First-principles data

Formula  Space group  Case  Method  Remark  Result  experimental value
ZrMoSi4C6  Pmm2  -  HSE06  -  DOS near EF (about ±0.4 eV) 0.113 states/eV per atom  -
Cs3Ca2NpS6  C2/m, #12  -  r²SCAN+rVV10  -  principal EFG component Vzz at the Ca site 1.10 ×10²¹ V/m²; Ca quadrupolar asymmetry parameter ηQ 0.19; Ca quadrupolar coupling magnitude 1.09 MHz; highest ν_NQR(Ca) 0.232 MHz  -
Fm-3m Al(100) on Fm-3m NaCl(100)  -  -  r²SCAN+rVV10  this method failed a lab check: work of separation  work of separation W_sep 0.250 J/m2  -
silver(111)/cadmium fluoride (111) (fluorite type)  -  -  r²SCAN+rVV10 with HSE06 band edges  -  Ec − EF at the interface 0.57 eV  -
K4NaPa3Se8  R-3m, #166  -  r²SCAN+rVV10  -  bulk resistivity times mean free path along the axis where the product is largest 765 ×10⁻¹⁶ Ω m²; current spin polarization 100 %  -
Co7Si  Fm-3m, #225  -  r²SCAN  -  rigidity modulus 86 GPa; modulus of elasticity 225 GPa  -
PtSi2P2  C2/c, #15  -  r²SCAN  -  heat of formation -0.4 eV/atom  -
Fe3Ga2  R-3m, #166  -  r²SCAN+DMFT at 600 K with a fixed double counting  -  DMFT magnetic-ion character of the band-edge states (lesser of the two edge values, 0 if there is no gap or a broad band defines it) 0.00 %  -
MgIn5O8  F-43m, #216  -  SevenNet-0 (machine-learned potential)  -  G_VRH 38.71 GPa; modulus of elasticity (Hill average) 105.7 GPa; C11 172.7 GPa; C12 110.0 GPa; C44 44.56 GPa; max. Γ phonon freq. (computed cell) 481.0 cm⁻¹  -
Fe2Rh4ZnAl  P4/mmm, #123  -  r²SCAN  metallic, and in good metals electrons carry most of the heat  ratio of bulk to shear moduli (K/G) 1.93; longitudinal wave velocity 6.16 km s⁻¹; S-wave velocity VS 3.41 km s⁻¹; mean sound speed 3.80 km s⁻¹; Debye temperature 477 K; minimum lattice thermal conductivity κ_min 1.3 W m⁻¹ K⁻¹  -
CrPd6Bi  P4/mmm, #123  -  r²SCAN  -  principal EFG component Vzz at the Cr site -0.47 ×10²¹ V/m²; Cr quadrupolar asymmetry parameter ηQ 0.00; Cr quadrupolar coupling magnitude 1.71 MHz; highest ν_NQR(Cr) 0.853 MHz; principal EFG component Vzz at the Bi site 2.62 ×10²¹ V/m²; Bi quadrupolar asymmetry parameter ηQ 0.00  -
Ba6RhAgAu  P-31c  -  r²SCAN  -  Fermi-level density of states 0.62 per eV per atom  -
HgIn2S4  Fd-3m, #227  -  HSE06 + spin-orbit coupling  -  undoped Seebeck coefficient at 900 K -628 uV/K  -
B1 ScN  -  -1.5% equibiaxial strain in (110)  PBEsol  -  lowest zone-center optical phonon frequency (negative if imaginary) 303.8 cm⁻¹  -
(C6H10O4N2)Cl2  P-1  -  r²SCAN+rVV10 shifted to the HSE06 gap  -  long-wavelength refractive index 1.77; high-frequency relative permittivity 3.15; n(589 nm) 1.82; Δn (long-wavelength limit) 0.349; birefringence (λ = 589 nm) 0.398; Vd 24  -
Mg3Mn4O7  Immm, #71  -  HSE06  -  high-frequency relative permittivity 3.92; refractive index n 1.98; optical anisotropy Δn 0.010; sub-bandgap reflectance 0.108; clamped-ion polarisability 17.0 Å³ per formula unit  -
Ca3Ti2O7  Pbcn, #60  -  r²SCAN, of the electrons alone, at long wavelengths  -  optical anisotropy Δn 0.037; refractive index n 2.188  Ca3Ti2O7 (Cmc21): refractive index 2.22 (at 589 nm, greatest principal value, annealed at 1200 C)
Ta3W2Pd  P4/mmm  -  r²SCAN  -  ε″ (interband, 3 eV) 16; ε″ (interband, 5 eV) 15  -
Ba2InP2  Cmc21  -  r²SCAN+rVV10  -  computed bandgap 0.0 eV  -
Zr3Rh4Cu  Pmmm  -  r²SCAN  -  Zr 4d electron count per atom (filled states) 2.9; mean energy of the filled zirconium 4d states measured from the Fermi level -3.30 eV; Rh 4d electron count per atom (filled states) 8.3; mean energy of the filled rhodium 4d states measured from the Fermi level -3.14 eV; Cu 3d electron count per atom (filled states) 9.7; mean energy of the filled copper 3d states measured from the Fermi level -3.12 eV  -
vacancy-ordered double perovskite Cs2TeBr6  Fm-3m, #225  T = 300 K  r²SCAN+rVV10  -  cubic anharmonic force as a percentage of the harmonic force at classical thermal displacements 24; percentage share of four-phonon interactions in the scattering of heat-conducting phonons 22; coherence contribution to lattice thermal conductivity in percent 21  -
HgC3NH4Cl2  P-1, #2  -  r²SCAN+rVV10  -  phonon free energy at 50 K 170 meV atom⁻¹; phonon free energy at 100 K 167 meV atom⁻¹; phonon free energy at 200 K 155 meV atom⁻¹; phonon free energy at 298 K 138 meV atom⁻¹; phonon free energy at 600 K 60 meV atom⁻¹; phonon free energy at 1000 K -85 meV atom⁻¹  -
La4BiSeS2  P2/m, #10  -  r²SCAN+rVV10  -  bulk resistivity times mean free path along the axis where the product is largest 38.0 ×10⁻¹⁶ Ω m²  -
ScRh5Al4  P4/mmm, #123  -  r²SCAN  -  11 component of the elastic stiffness tensor in Voigt notation 321 GPa; 12 component of the elastic stiffness tensor in Voigt notation 117 GPa; 13 component of the elastic stiffness tensor in Voigt notation 159 GPa; 33 component of the elastic stiffness tensor in Voigt notation 271 GPa; 44 component of the elastic stiffness tensor in Voigt notation 103 GPa; 66 component of the elastic stiffness tensor in Voigt notation 106 GPa  -